r2SCAN predicts that the (H_i + N_O) complex in monoclinic ZnGaInO4 (P2/m) (alloy with ordered site occupancy) has a pairing energy (isolated defects minus complex) for N_O (q = -1) + H_i (q = +1) -> (N_O-H_i) (q = 0) of 1.40 eV. r2SCAN predicts that the (H_i + Vac_Cu) complex in cubic Cu2O (Pn-3m) has a pairing energy (isolated defects minus complex) for Vac_Cu (q = -1) + H_i (q = +1) -> (Vac_Cu-H_i) (q = 0) of 1.93 eV. HSE06 predicts that the (Zn_i + Mg_Zn) complex in wurtzite ZnO (remark: Mg_Zn–Zn_i(+2) has rearranged away from the named sites) has a pairing energy (isolated defects minus complex) for p-type limit, EF = Ev of 0.19 eV, a pairing energy (isolated defects minus complex) for EF = Ev + Eg/2 of 0.19 eV, a pairing energy (isolated defects minus complex) for n-type limit, EF = Ec of 0.19 eV and a pairing energy (isolated defects minus complex) for neutral pair from neutral constituents of 0.19 eV. r2SCAN predicts that the (H_i + Sr_Hf) complex in ferroelectric orthorhombic HfO2 has a pairing energy (isolated defects minus complex) for Sr_Hf (q = -2) + H_i (q = +1) -> (Sr_Hf-H_i) (q = -1) of 0.48 eV and a pairing energy (isolated defects minus complex) for Sr_Hf (q = -2) + H_i (q = -1) -> (Sr_Hf-H_i) (q = -3) of 0.38 eV. r2SCAN gives the (Vac_Si + C_Si) complex in quartz (SiO2) (P3_221) (remark: C_Si–v_Si(-2) has rearranged away from the named sites; the host may rearrange around C_Si–v_Si(-2); C_Si–v_Si(-2) may not be converged; C_Si–v_Si can rearrange into a lower defect; the host may rearrange around v_Si(-2)) a pairing energy (isolated defects minus complex) for C_Si (q = 0) + Vac_Si (q = -2) -> (C_Si-Vac_Si) (q = -2) of 1.33 eV. PBE0 predicts that the (Hf_Al + Hf_Al) complex in θ-Al2O3 (C2/m) (remark: the host may rearrange around Hf_Al–Hf_Al(-1)) has a pairing energy (isolated defects minus complex) for Hf_Al (q = -1) + Hf_Al (q = 0) -> (Hf_Al-Hf_Al) (q = -1) of 0.93 eV. PBE0 gives S on O's site next to Si on Ga's site in β-Ga2O3 (C2/m) (remark: S_O–Si_Ga(+5) has rearranged away from the named sites; S_O–Si_Ga(+5) may not be converged; the host may rearrange around S_O–Si_Ga(+5); S_O(+4) may not be converged; the host may rearrange around S_O(+4)) a pairing energy (isolated defects minus complex) for S_O (q = +4) + Si_Ga (q = +1) -> (S_O-Si_Ga) (q = +5) of -1.62 eV. HSE06 predicts that Cl on O's site next to Sc on Zr's site in monoclinic ZrO2 (P21/c) has a pairing energy (isolated defects minus complex) for EF = Ev + Eg/2 of 0.71 eV, a pairing energy (isolated defects minus complex) for n-type limit, EF = Ec of 0.46 eV and a pairing energy (isolated defects minus complex) for neutral pair from neutral constituents of 4.98 eV. HSE06 gives F on O's site next to F on O's site in MgO (Fm-3m) a pairing energy (isolated defects minus complex) for F_O (q = +1) + F_O (q = +1) -> (F_O-F_O) (q = +2) of -0.45 eV and a pairing energy (isolated defects minus complex) for F_O (q = +1) + F_O (q = +1) + 2 e⁻ -> (F_O-F_O) (q = 0) of 0.66 eV. r2SCAN predicts that B on Si's site next to Cl on C's site in 4H-SiC (P63mc) has a pairing energy (isolated defects minus complex) for B_Si (q = -1) + Cl_C (q = +3) -> (B_Si-Cl_C) (q = +2) of 3.00 eV, a pairing energy (isolated defects minus complex) for B_Si (q = -1) + Cl_C (q = +2) -> (B_Si-Cl_C) (q = +1) of 2.56 eV, a pairing energy (isolated defects minus complex) for B_Si (q = -1) + Cl_C (q = +1) -> (B_Si-Cl_C) (q = 0) of 2.18 eV and a pairing energy (isolated defects minus complex) for B_Si (q = -1) + Cl_C (q = 0) -> (B_Si-Cl_C) (q = -1) of 1.65 eV. HSE06 gives the (H_i + H_i) complex in c-BAs a pairing energy (isolated defects minus complex) for H_i (q = 0) + H_i (q = 0) -> (H_i-H_i) (q = 0) of 2.11 eV. HSE06 gives the (C_As + Be_Al) complex in zinc blende AlAs a pairing energy (isolated defects minus complex) for EF = Ev + Eg/2 of -0.79 eV and a pairing energy (isolated defects minus complex) for n-type limit, EF = Ec of -0.79 eV. HSE06 predicts that the (Vac_Hf + F_O) complex in ZrHfO4 (Pc) (alloy with ordered site occupancy) (remark: F_O–v_Hf can rearrange into a lower defect; v_Hf can rearrange into a lower defect) has a pairing energy (isolated defects minus complex) for F_O (q = +1) + Vac_Hf (q = -4) -> (F_O-Vac_Hf) (q = -3) of 1.55 eV. HSE06 predicts that the (Vac_In + Cd_In) complex in zinc blende InP (F-43m) (remark: Cd_In–v_In(0) can rearrange into a lower defect; the host may rearrange around Cd_In–v_In(0); Cd_In–v_In can rearrange into a lower defect; v_In(0) can rearrange into a lower defect; the host may rearrange around v_In(0); v_In can rearrange into a lower defect) has a pairing energy (isolated defects minus complex) for p-type limit, EF = Ev of 2.06 eV and a pairing energy (isolated defects minus complex) for neutral pair from neutral constituents of 2.06 eV. HSE06 predicts that C on N's site next to Li on Al's site in wurtzite AlN (P63mc) (remark: C_N–Li_Al(+5) can rearrange into a lower defect; C_N–Li_Al(+5) may not be converged; C_N–Li_Al can rearrange into a lower defect; C_N(+5) may not be converged) has a pairing energy (isolated defects minus complex) for p-type limit, EF = Ev of 5.71 eV. HSE06 predicts that As on Si's site next to As on Si's site in zinc-blende SiGe (F-43m) (an ordered alloy) (remark: As_Si–As_Si(+2) can rearrange into a lower defect; As_Si–As_Si can rearrange into a lower defect) has a pairing energy (isolated defects minus complex) for As_Si (q = +1) + As_Si (q = +1) -> (As_Si-As_Si) (q = +2) of -0.28 eV. r2SCAN gives the (Be_C + Be_C) complex in cubic diamond (C) a pairing energy (isolated defects minus complex) for Be_C (q = 0) + Be_C (q = +1) -> (Be_C-Be_C) (q = +1) of 2.83 eV, a pairing energy (isolated defects minus complex) for Be_C (q = 0) + Be_C (q = 0) -> (Be_C-Be_C) (q = 0) of 2.73 eV, a pairing energy (isolated defects minus complex) for Be_C (q = -1) + Be_C (q = 0) -> (Be_C-Be_C) (q = -1) of 2.64 eV and a pairing energy (isolated defects minus complex) for Be_C (q = -1) + Be_C (q = -1) -> (Be_C-Be_C) (q = -2) of 1.95 eV. HSE06 gives the (Vac_O + N_O) complex in A-La2O3 (remark: a level of N_O–v_O may be missing) a pairing energy (isolated defects minus complex) for EF = Ev + Eg/2 of 0.30 eV, a pairing energy (isolated defects minus complex) for n-type limit, EF = Ec of -0.22 eV and a pairing energy (isolated defects minus complex) for neutral pair from neutral constituents of 2.02 eV. r2SCAN predicts that Ga on Sn's site next to Zn on Sn's site in rutile SnO2 (P42/mnm) has a pairing energy (isolated defects minus complex) for Ga_Sn (q = -1) + Zn_Sn (q = -1) -> (Ga_Sn-Zn_Sn) (q = -2) of -0.16 eV and a pairing energy (isolated defects minus complex) for Ga_Sn (q = -1) + Zn_Sn (q = -2) -> (Ga_Sn-Zn_Sn) (q = -3) of -0.72 eV. HSE06 gives the (Vac_Si + F_O) complex in orthorhombic Si2N2O (Cmc2_1) (remark: v_Si(-3) may not be converged; v_Si can rearrange into a lower defect) a pairing energy (isolated defects minus complex) for F_O (q = +1) + Vac_Si (q = -3) -> (F_O-Vac_Si) (q = -2) of 4.76 eV. HSE06 predicts that In on Ga's site next to interstitial F in wurtzite GaN (P63mc) (remark: In_Ga–F_i(+1) is lower with its parts further apart; In_Ga–F_i can rearrange into a lower defect; the host may rearrange around In_Ga–F_i(+1); F_i can rearrange into a lower defect) has a pairing energy (isolated defects minus complex) for In_Ga (q = 0) + F_i (q = +1) -> (In_Ga-F_i) (q = +1) of -0.10 eV. r2SCAN predicts that the (Li_i + Si_Ge) complex in diamond-cubic Ge has a pairing energy (isolated defects minus complex) for Si_Ge (q = 0) + Li_i (q = +1) -> (Si_Ge-Li_i) (q = +1) of -0.02 eV. r2SCAN predicts that the (O_i + Hf_Y) complex in C-type Y2O3 has a pairing energy (isolated defects minus complex) for Hf_Y (q = +1) + O_i (q = +1) -> (Hf_Y-O_i) (q = +2) of -0.19 eV, a pairing energy (isolated defects minus complex) for Hf_Y (q = +1) + O_i (q = 0) -> (Hf_Y-O_i) (q = +1) of 0.14 eV, a pairing energy (isolated defects minus complex) for Hf_Y (q = +1) + O_i (q = -2) -> (Hf_Y-O_i) (q = -1) of 0.54 eV and a pairing energy (isolated defects minus complex) for Hf_Y (q = 0) + O_i (q = -2) -> (Hf_Y-O_i) (q = -2) of 0.15 eV. HSE06 gives the (H_i + Sb_Ge) complex in rutile GeO2 (P4_2/mnm) a pairing energy (isolated defects minus complex) for p-type limit, EF = Ev of -0.51 eV, a pairing energy (isolated defects minus complex) for EF = Ev + Eg/2 of -0.51 eV, a pairing energy (isolated defects minus complex) for n-type limit, EF = Ec of -0.51 eV and a pairing energy (isolated defects minus complex) for neutral pair from neutral constituents of -0.51 eV. HSE06 predicts that the (Vac_Cd + P_Te) complex in sphalerite-type CdTe (remark: P_Te–v_Cd can rearrange into a lower defect) has a pairing energy (isolated defects minus complex) for n-type limit, EF = Ec of -1.06 eV. HSE06 predicts that the (Vac_O + Al_Sc) complex in C-type Sc2O3 has a pairing energy (isolated defects minus complex) for Fermi level at the host's own trapped hole's level of 0.31 eV, a pairing energy (isolated defects minus complex) for EF = Ev + Eg/2 of 0.61 eV, a pairing energy (isolated defects minus complex) for n-type limit, EF = Ec of -0.06 eV and a pairing energy (isolated defects minus complex) for neutral pair from neutral constituents of 0.07 eV. HSE06 gives the (H_i + H_i) complex in α-SnO (P4/nmm) a pairing energy (isolated defects minus complex) for p-type limit, EF = Ev of 0.21 eV, a pairing energy (isolated defects minus complex) for EF = Ev + Eg/2 of 0.67 eV, a pairing energy (isolated defects minus complex) for n-type limit, EF = Ec of 1.28 eV and a pairing energy (isolated defects minus complex) for neutral pair from neutral constituents of 1.28 eV. HSE06 predicts that the (H_i + Vac_La) complex in rhombohedral perovskite AlLaO3 (remark: the host may rearrange around v_La–H_i(0)) has a pairing energy (isolated defects minus complex) for neutral pair from neutral constituents of 6.59 eV. r2SCAN predicts that the (Vac_S + P_S) complex in molybdenite (MoS2) (P6_3/mmc) has a pairing energy (isolated defects minus complex) for P_S (q = -1) + Vac_S (q = 0) -> (P_S-Vac_S) (q = -1) of 0.05 eV. PBE0 gives the (Vac_B + Be_B) complex in hexagonal BN (remark: Be_B–v_B(-3) may not be converged; Be_B–v_B can rearrange into a lower defect; v_B can rearrange into a lower defect) a pairing energy (isolated defects minus complex) for Be_B (q = -1) + Vac_B (q = -2) -> (Be_B-Vac_B) (q = -3) of -0.99 eV. HSE06 gives the (O_i + B_Si) complex in β-Si3N4 (remark: B_Si–O_i(0) can rearrange into a lower defect; B_Si–O_i can rearrange into a lower defect) a pairing energy (isolated defects minus complex) for neutral pair from neutral constituents of 1.13 eV. r2SCAN predicts that Mg on In's site next to Zn on In's site in bixbyite In2O3 (Ia-3) (remark: the host may rearrange around Mg_In–Zn_In(+1); the host may rearrange around Zn_In(+1)) has a pairing energy (isolated defects minus complex) for Mg_In (q = 0) + Zn_In (q = +1) -> (Mg_In-Zn_In) (q = +1) of 0.94 eV.